crystal, symmetry, system, theory, remark, "V_avg (RPA, vs. Li, lower cutoff 1.5 V) [V]"
CoAsO4, I41md, reaction: cathode_Li, "the RPA on a reaction (on r2SCAN's orbitals, with some energies from r2SCAN+U)", from its rivals, 3.13